Calculations on BaCdAu2Zn (space group F222) with DFT (PBEsol) (remark: doubtful: it relaxed to a cell whose proportions differ from the given one's by over 8%) yield a unit cell volume of 471.5 Å³ and a number of formula units Z of 4. Calculations on U2Co3Si (space group P63/mmc) with MACE-MPA-0 (machine-learned potential) yield a volume of the unit cell of 166.9 Å³ and a number of formula units Z of 2. With r2SCAN meta-GGA, we obtain for akimotoite (magnesium metasilicate) a unit cell volume (hexagonal axes) of 262.8 Å³ and a number of atoms in the cell of 30. With r2SCAN meta-GGA, we obtain for Re3Os (space group P6_3/mmc, No. 194) a volume of the unit cell of 116.0 Å³ and a number of formula units Z of 2. Calculations on PtS2 (platinum(IV) sulfide) (space group P6_3/mmc, No. 194) with PBE+D3(BJ) yield a unit cell volume (Z = 2) of 105.3 Å³. Calculations on Ta3Al3C5 (space group Cm, No. 8) with MACE-MPA-0 (machine-learned potential) yield a volume of the unit cell of 252.4 Å³ and a number of atoms in the cell of 22. Calculations on PtPdNi2Si4 (space group Pm, No. 6) with BLYP yield a conventional cell volume of 117.7 Å³ and a number of atoms in the cell of 8. Calculations on Sr2K2AsPO8 (space group Amm2, No. 38) with DFT (PBEsol) yield a unit cell volume of 435.9 Å³, a number of formula units Z of 2 and a volume per atom of 15.57 Å³.